crystal & space group & theory & C$_V$,m at 50 K [J/(mol K)] & C$_V$,m at 100 K [J/(mol K)] & C$_V$,m at 200 K [J/(mol K)] & C$_V$,m at 298 K [J/(mol K)] & C$_V$,m at 600 K [J/(mol K)] & C$_V$,m at 1000 K [J/(mol K)] \\
\hline
cubic Mn$_3$Ni$_{20}$P$_6$ & No. 225 & DFT-r2SCAN & 142 & 362 & 571 & 644 & 702 & 716 \\
monoclinic KCoPO$_4$·H$_2$O & No. 7 & r2SCAN+U & 29 & 74 & 127 & 157 & 202 & 222 \\
rhombohedral NiMn$_2$Ti$_3$(PO$_4$)$_6$ & No. 146 & r2SCAN+U & 83 & 234 & 454 & 587 & 778 & 846 \\
orthorhombic Y$_4$GeO$_8$ & No. 62 & DFT-r2SCAN & 34 & 103 & 202 & 252 & 302 & 316 \\